Compound & Symmetry & Method & Result \\
\hline
RbSc2F7 & Cmmm & r²SCAN & formation energy -4.06 eV per atom \\
ZrSn$_2$Se$_4$ & No. 55 & r²SCAN+rVV10 & bulk modulus 21 GPa \\
NiAl(110)/fluorite-structured SrF$_2$(111) stack & - & r²SCAN+rVV10 & spacing 2.17 Å \\
LaInO$_3$(100) [Pnma] on a BaSrTi$_2$O$_6$(100) [I4mm] [perovskite (110)] substrate & - & r²SCAN+rVV10 & work of separation 2.66 J/m²; shortest distance across 1.99 Å; interface dipole -0.332 eV \\